DFT results

crystal; space group; method; result
AlI₂Cl; Cm; r²SCAN+rVV10; "absolute value of eQV_zz/h at the chlorine nucleus 25.6 MHz; highest NQR transition frequency for Cl 12.8 MHz"
Cu₄BaSbP₂; P4/mmm; r2SCAN meta-GGA; "absolute value of eQV_zz/h at the copper nucleus 22.5 MHz; highest NQR transition frequency for Cu 11.2 MHz; V_zz(Sb) -1.67 ×10²¹ V/m²; Sb-site field-gradient asymmetry parameter 0.00; absolute value of eQV_zz/h at the antimony nucleus 21.9 MHz; highest NQR transition frequency for Sb 6.58 MHz"
Zn2CoTeO6; C2/c; r²SCAN+U; "absolute value of eQV_zz/h at the cobalt nucleus 101 MHz; highest NQR transition frequency for Co 21.0 MHz; V_zz(Te) -6.28 ×10²¹ V/m²; Te-site field-gradient asymmetry parameter 0.06"
Ru₄Cu₃O₁₂; Im-3; r²SCAN+U; "absolute value of eQV_zz/h at the ruthenium nucleus 10.4 MHz; highest NQR transition frequency for Ru 3.11 MHz; V_zz(O) -9.23 ×10²¹ V/m²; O-site field-gradient asymmetry parameter 0.39; absolute value of eQV_zz/h at the oxygen nucleus 5.71 MHz; highest NQR transition frequency for O 1.67 MHz"